Simulation summary

B3LYP predicts that naquite (iron monosilicide) (remark: in its own antiferromagnetic order) has a net magnetic moment μ of 0.00 Bohr magnetons per atom. As measured, FeSi (phase not stated) has a saturation moment per atom of 0.1 μB (5 K, disordered alloy, per Fe atom, magnetisation measurements).
DFT (r2SCAN) predicts that monoclinic AuLi₅O₄ (C2/m) has a net magnetic moment μ of 0.00 Bohr magnetons per atom.
mBJ gives monoclinic NiC₂N₂Se₂ (C2/m) a net magnetic moment μ of 0.29 Bohr magnetons per atom.
r2SCAN+rVV10 predicts that rhombohedral CoY (R3̄m) has a net magnetic moment μ of 0.00 Bohr magnetons per atom. When CoY (amorphous) is measured, the saturation moment per atom is 0.3 μB (film, 4.2 K).
r2SCAN+U predicts that KMn2Ti2O7 (Imm2) has a net magnetic moment μ of 0.00 Bohr magnetons per atom.
hybrid DFT (HSE06) gives trigonal FeBaSeO₆ (P312) (keeping the BaFeTeO₆ lattice) (remark: doubtful) a net magnetic moment μ of 0.22 Bohr magnetons per atom.
DFT (r2SCAN) predicts that tetragonal Ca₃Si₂ (P4/mbm) has a net magnetic moment μ of 0.11 Bohr magnetons per atom.
r2SCAN+U predicts that orthorhombic GeMo₂O₆ (Pnnm) has a net magnetic moment μ of 0.00 Bohr magnetons per atom.
DFT (r2SCAN) predicts that tetragonal AgScLa₄ (P4/mmm) has a net magnetic moment μ of 0.05 Bohr magnetons per atom.
DFT (r2SCAN) gives tetragonal Fe₂Mn₂Cr₂GeSi (P4̄m2) a net magnetic moment μ of 0.67 Bohr magnetons per atom.
DFT (r2SCAN) predicts that orthorhombic CoCr₂B₂ (Cmmm) has a net magnetic moment μ of 0.89 Bohr magnetons per atom.
r2SCAN+rVV10 predicts that monoclinic Au₂SbAsTe₂ (P2₁) has a net magnetic moment μ of 0.00 Bohr magnetons per atom.
DFT (r2SCAN) gives orthorhombic CrTi₂ (Cmcm) a net magnetic moment μ of 0.00 Bohr magnetons per atom.
DFT (r2SCAN) predicts that triclinic Fe₂Ti₁₃ (P1̄) has a net magnetic moment μ of 0.00 Bohr magnetons per atom.
r2SCAN+U predicts that MnInO2(BO3) (P4bm) (remark: the magnetic order is undecided) has a net magnetic moment μ of 0.38 Bohr magnetons per atom.
DFT (r2SCAN) gives monoclinic VLiF₅ (C2/c) (remark: the magnetic order is undecided) a net magnetic moment μ of 0.14 Bohr magnetons per atom.
DFT (r2SCAN) gives tetragonal NpBaK₂F₈ (I4̄m2) a net magnetic moment μ of 0.25 Bohr magnetons per atom.
DFT (r2SCAN) predicts that monoclinic Bi₂MnS₄ (C2/m) (FM spin arrangement) has a net magnetic moment μ of 0.71 Bohr magnetons per atom.
DFT (r2SCAN) predicts that rhombohedral ThCaP₂ (R3̄m) has a net magnetic moment μ of 0.00 Bohr magnetons per atom.
DFT (r2SCAN) gives filled skutterudite Fe₄LaAs₁₂ a net magnetic moment μ of 0.06 Bohr magnetons per atom. In the lab, it shows a saturation moment per atom of 0.00353 μB (filled skutterudite).
r2SCAN+U+rVV10 predicts that monoclinic FeSi₂O₆ (C2/c) has a net magnetic moment μ of 0.00 Bohr magnetons per atom.
DFT (r2SCAN) predicts that tetragonal Sn₂V (I4/mcm) has a net magnetic moment μ of 0.00 Bohr magnetons per atom.
DFT-PBEsol gives orthorhombic NiPdCo (Imm2) (+0.8% equibiaxial strain in (001)) a net magnetic moment μ of 0.93 Bohr magnetons per atom.
DFT (r2SCAN) gives hexagonal Cr₂ScB₆ (P6/mmm) a net magnetic moment μ of 0.37 Bohr magnetons per atom.